Simulation summary

Compound	Space group	System	Method	Result
Ca1 Cr1 O7 P2	P-1	-	r2SCAN+U	magnetisation 0.35 T
I4 Li1 Sc1	C2/m	-	r2SCAN shifted to the HSE06 gap+SOC	refractive index at long wavelengths 2.18; electronic permittivity 4.75; refractive index at 589 nm 2.34; birefringence at long wavelengths 0.126; birefringence at 589 nm 0.186; onset of direct absorption at 1 per μm 2.34 eV
C20H12MnN2O4	C2/c	-	r2SCAN+rVV10	volume 10.2 Å³ per atom
YCuSnSe3	P21/m	-	r2SCAN+rVV10	energy above hull 50 meV/atom; cohesive energy 4.41 eV/atom; density 5.81 g/cm³; formation energy with spin-orbit coupling -1.064 eV/atom
Ba1 N3 Ni1	C2/m	-	r²SCAN	mean phonon frequency (Ba) 95 cm-1; mean phonon frequency (Ni) 246 cm-1; mean phonon frequency (N) 537 cm-1
Ni3CrSe2S2	Cmm2	-	r²SCAN	states at the Fermi level 0.72 per eV per atom
Pd5Bi2Sb2	C2/m	-	r²SCAN	elastic constant (C44) 24.2 GPa; elastic constant (C55) 20.0 GPa; elastic constant (C66) 21.5 GPa; elastic constant (C15) -1.2 GPa; elastic constant (C25) -9.8 GPa; elastic constant (C35) 3.9 GPa
La4Al3Si	Pmm2	-	r²SCAN	resistivity times mean free path along worst axis 204 ×10⁻¹⁶ Ω m²
Br2 Mn1 Pb1 S1	Pnma	-	r2SCAN+U+rVV10	bulk modulus 39 GPa
Cu1 N1 O3	R-3c	N-site P (P_{N}), 1 in 8	N12	substitution energy -5.21 eV
Mn1 Ni1 O6 Pd1	P312	-	r2SCAN+rVV10	largest spin moment on one atom 2.658 μB
Fe1 Ta1 Zr2	P4mm	-	r²SCAN	states at Fermi level with spin-orbit coupling 0.82 per eV per atom; cohesive energy with spin-orbit coupling 5.79 eV/atom